r2SCAN meta-GGA predicts that BaMg2Pt3 (P6/mmm) has a Ba 5d projected DOS at the Fermi level (states/eV per Ba atom) of 0.49 and a Pt 5d projected DOS at the Fermi level (states/eV per Pt atom) of 0.21.

r2SCAN meta-GGA predicts that NaLiTiS3 (P21/m) has a splitting of the top two valence bands of 0.21 eV.

When CaSeO4 (phase not stated) is measured, the formation enthalpy is -265.25 kcal/mol (298 K). r2SCAN meta-GGA predicts that CaSeO4 (I41/a) has a formation energy from the elements of -1.8 eV atom⁻¹.

r2SCAN meta-GGA gives Ca(NH2)2 (P21/c) a K/μ of 2.53, a speed of sound (longitudinal) of 5.62 km s⁻¹, a S-wave velocity VS of 2.86 km s⁻¹, an average acoustic velocity of 3.21 km s⁻¹, a Debye temperature of 449 K and a minimum lattice thermal conductivity κ_min of 1.4 W/(m K).

r2SCAN meta-GGA gives BaTbPuO6 (P-31c) a local magnetic moment on Pu excluding 4f moments of 1.16 μ_B and a local magnetic moment on O excluding 4f moments of -0.06 μ_B.

r2SCAN meta-GGA gives RhPt (C2/m) a cell volume per atom of 14 Å^3/atom.

HSE06+D3 gives YOBr (R-3m) a theoretical bandgap energy of 4.9 eV.

r²SCAN + SOC predicts that Ni2Cu3 (R-3m) has a MAE density of 0.077 MJ/m³, a MCA energy of 0.013 meV per magnetic atom and a spin-only magnetisation of 0.13 T.